With r2SCAN+U, we obtain for trigonal MnTcBr6 (No. 162) a volume of the unit cell of 254.7 Å³, a number of formula units Z of 1 and a volume per atom of 31.84 Å³.

With PBE+SOC, we obtain for hexagonal HfSiC2 (No. 186) a unit cell volume of 106.3 Å³ and a number of formula units Z of 2.

Calculations on orthorhombic Sb6O13 (No. 44) with r²SCAN yield a volume of the conventional unit cell (38 atoms) of 547.2 Å³.

Calculations on hexagonal CaPt3Si2 (No. 191) with rMS-RPBEl yield a unit-cell volume of 101.4 Å³ and a number of atoms in the cell of 6.

With PBEsol+U, we obtain for triclinic Fe2Si3Ge5As3P5 (No. 1) a unit-cell volume of 314.9 Å³ and a number of atoms in the cell of 18.

With r2SCAN+D4, we obtain for monoclinic Ga2Se5 (No. 4) a unit cell volume (Z = 2) of 388.1 Å³.

With LDA, we obtain for tetragonal AuAg4Zn4 (No. 139) (remark: doubtful: it relaxed to a cell whose proportions differ from the given one's by over 8%) a cell volume of 263.2 Å³ and a number of atoms in the cell of 18.

Calculations on Ir6GeSi2 (P-6) with PET-OMAD-S (machine-learned potential) yield a cell volume (Z = 1) of 126.5 Å³.

With r²SCAN, we obtain for cesium silver antimony chloride double perovskite a conventional cell volume of 1223 Å³ and a number of formula units Z of 4.

With r²SCAN, we obtain for orthorhombic MoFeC (No. 33) a conventional cell volume (12 atoms) of 135.5 Å³.

Calculations on tetragonal LaSn2NbO6 (No. 123) with GGA-PBEsol yield a volume of the unit cell (10 atoms) of 161.2 Å³.

With GGA-PBEsol, we obtain for rhombohedral Li2I3 (No. 167) a unit cell volume (hexagonal axes) of 862.5 Å³ and a number of atoms in the cell of 30.

With HSE06, we obtain for monoclinic Sc6HfZrO2 (No. 8) a unit cell volume (20 atoms) of 383.6 Å³ and a volume per atom of 19.18 Å³.

Calculations on NaCrV2O7 (C2) with r2SCAN+U yield a cell volume of 273.0 Å³ and a number of formula units Z of 2.

Calculations on Sc8Fe2InGa5 (I4/mmm) with GGA-PBEsol yield a cell volume of 564.0 Å³, a number of formula units Z of 2 and a volume per atom of 17.62 Å³.

With PET-OMat-S (machine-learned potential), we obtain for cubic Li6CoCl8 (No. 225) a volume of the unit cell of 1089 Å³ and a number of atoms in the cell of 60.

Calculations on rock-salt ZnO (Fm-3m) with AM05 yield a unit-cell volume of 77.34 Å³ and a number of atoms in the cell of 8.

With r2SCAN+rVV10, we obtain for cubic ScCo3C (No. 221) a volume of the unit cell (5 atoms) of 55.80 Å³ and a volume per atom of 11.16 Å³.

With PBE+U, we obtain for tetragonal CsRbV2F8 (No. 129) a unit-cell volume of 416.9 Å³ and a number of formula units Z of 2.

Calculations on rhombohedral CoCu5Sn6 (No. 148) with SevenNet-l3i5 (machine-learned potential) yield a cell volume (hexagonal axes) of 677.1 Å³ and a number of atoms in the cell of 36.

With MACE-MPA-0 (machine-learned potential), we obtain for rhombohedral potassium tantalate (No. 148) a volume of the unit cell (hexagonal axes, 30 atoms) of 475.5 Å³.

With PBE+D3(BJ), we obtain for triclinic SbAsP2 (No. 1) a volume of the conventional unit cell (4 atoms) of 85.31 Å³.

With GGA-PBEsol, we obtain for cubic Laves phase LaFe2 a unit-cell volume (24 atoms) of 387.0 Å³.

With rev-vdW-DF2, we obtain for Nb2SSe2Te (P3m1) a conventional cell volume of 134.8 Å³ and a number of formula units Z of 1.

With r²SCAN, we obtain for monoclinic In3Ga2As4Sb (No. 8) a volume of the unit cell of 545.8 Å³ and a number of formula units Z of 2.

With PBEsol+D3(BJ), we obtain for GaAlBi2 (P3m1) a unit-cell volume of 122.7 Å³, a number of atoms in the cell of 4 and a volume per atom of 30.67 Å³.

With GFN1-xTB (tight binding), we obtain for GeSi3 (Fmm2) a volume of the unit cell of 379.2 Å³ and a number of formula units Z of 4.

Calculations on monoclinic Sn7Ge6Pb3 (No. 6) with r²SCAN yield a volume of the conventional unit cell (Z = 1) of 504.2 Å³.

With bond-order (force field), we obtain for tetragonal ZnCdTe2 (No. 115) a volume of the unit cell of 122.4 Å³ and a number of formula units Z of 1.

With r²SCAN, we obtain for monoclinic In3Ag5O4 (No. 12) (remark: doubtful: it relaxed to a cell whose proportions differ from the given one's by over 8%) a conventional cell volume (24 atoms) of 460.2 Å³.

With SevenNet-l3i5 (machine-learned potential), we obtain for Ag2Al (Cmmm) a volume of the conventional unit cell of 206.5 Å³, a number of atoms in the cell of 12 and a volume per atom of 17.21 Å³.

Calculations on hexagonal Ga3NSe3 (No. 189) with PBE+D3(BJ) yield a volume of the conventional unit cell (7 atoms) of 195.8 Å³ and a volume per atom of 27.96 Å³.